Computed values

* TaRe (Pm-3m): r²SCAN unit cell volume (Z = 1) 32.36 Å³
* NbMo3Ir6Co6 (Imm2): r²SCAN unit cell volume (32 atoms) 429.8 Å³, volume per atom 13.43 Å³
* ZnW2O6 (Cc): r2SCAN+U unit cell volume 852.5 Å³, number of formula units Z 8
* Mg3BiAs2P (P63/mmc): r2SCAN+rVV10 unit cell volume 334.7 Å³, number of formula units Z 2
* LuAuSn (F-43m): GGA-PBE unit cell volume (Z = 4) 295.3 Å³, volume per atom 24.61 Å³
* In$_{4}$Ge$_{3}$Se$_{5}$I$_{2}$ (P3m1): r2SCAN+rVV10 unit cell volume 406.0 Å³, number of formula units Z 1
* Al2 Bi2 Hf3 Pt4 Zr1 (No. 5): PET-MAD-S 1.6 (machine-learned potential) unit cell volume (24 atoms) 509.3 Å³
* Ga$_{6}$N$_{2}$P$_{2}$SbAs (P1): MACE-MPA-0 (machine-learned potential) unit cell volume 228.2 Å³, number of formula units Z 1
* Sc2InN3 (Pmmm): PET-OMat-S (machine-learned potential) unit cell volume 144.5 Å³, number of atoms in the cell 12
* CGe3 (Pmmn): MACE-MPA-0 (machine-learned potential) (remark: doubtful: it relaxed to a cell whose proportions differ from the given one's by over 8%) unit cell volume (8 atoms) 135.2 Å³
* In$_{5}$P$_{2}$As$_{3}$ (Imm2): PET-MAD-S 1.6 (machine-learned potential) unit cell volume 545.8 Å³, number of formula units Z 2
* CdTlFBr$_{2}$ (P2$_{1}$/m): r2SCAN+rVV10 unit cell volume 268.7 Å³, number of atoms in the cell 10
* TaMoSi2 (R-3m): r²SCAN unit cell volume (hexagonal axes) 194.5 Å³, number of formula units Z 3, volume per atom 16.20 Å³
* γ-Ge3N4 (Fd-3m): PET-OMAD-S (machine-learned potential) unit cell volume 556.7 Å³, number of formula units Z 8
* CdZnBr$_{4}$ (P222$_{1}$): GGA-PBEsol unit cell volume 382.6 Å³, number of formula units Z 2
* IrMoGeSi (Cmmm): GGA-PBEsol unit cell volume (Z = 4) 221.0 Å³
* Ni$_{3}$Co$_{4}$Mo (P$\bar{4}$m2): GGA-PBE unit cell volume (Z = 1) 90.46 Å³
* Mg2ZrS4 (C2/m): optPBE-vdW unit cell volume 325.0 Å³, number of formula units Z 2, volume per atom 23.21 Å³
* brucite MgO$_{2}$H$_{2}$: PBE+D3 unit cell volume 39.85 Å³, number of atoms in the cell 5
* beta-SbO2 (C2/c): r2SCANh unit cell volume (24 atoms) 314.6 Å³
* Ag$_{2}$YbLiP$_{2}$ (P$\bar{3}$m1): PET-OMat-S (machine-learned potential) unit cell volume 104.1 Å³, number of atoms in the cell 6
* MoTi$_{2}$HfSi$_{4}$ (Pmm2): MACE-MPA-0 (machine-learned potential) unit cell volume (Z = 1) 123.0 Å³
* PbCu15Cd8GaSi7Te32 (P1): HSEsol unit cell volume 1800 Å³, number of formula units Z 1, volume per atom 28.12 Å³
* AuHf$_{4}$GeC$_{2}$ (P$\bar{6}$m2): GGA-PBEsol unit cell volume (Z = 1) 126.1 Å³
* ZnIr$_{2}$Y$_{2}$ (Immm): GGA-PBEsol unit cell volume (Z = 2) 194.3 Å³
* In5AlAs4Sb2 (Pm): r²SCAN unit cell volume (Z = 1) 356.7 Å³, volume per atom 29.72 Å³
* Ni$_{5}$Pd$_{2}$CoFe (Cm): EAM (force field) unit cell volume 216.2 Å³, number of formula units Z 2
* CdTi$_{2}$ (P6$_{3}$/mmc): MACE-MPA-0 (machine-learned potential) unit cell volume (Z = 2) 110.7 Å³
* Mn$_{2}$CrSi (P4/mmm): MACE-MPA-0 (machine-learned potential) unit cell volume 43.94 Å³, number of atoms in the cell 4
* Al$_{5}$CuO$_{8}$ (F$\bar{4}$3m): PBEsol+D3(BJ) unit cell volume 509.6 Å³, number of formula units Z 4, volume per atom 9.099 Å³
* Hf5TaC6 (C2/m): r²SCAN unit cell volume (24 atoms) 293.0 Å³, volume per atom 12.21 Å³
* Ir$_{2}$Sr$_{2}$GeSi (P4mm): LDA (remark: doubtful: it relaxed to a cell whose proportions differ from the given one's by over 8%) unit cell volume 133.4 Å³, number of formula units Z 1, volume per atom 22.23 Å³